compound & symmetry & system & method & ΔE for As(s) release [eV per As atom] & first-step mass loss due to As release [%] \\
\hline
RhAsTe & Pmn2$_{1}$ & species: As & r²SCAN+rVV10 & 0.83 & 18.4 \\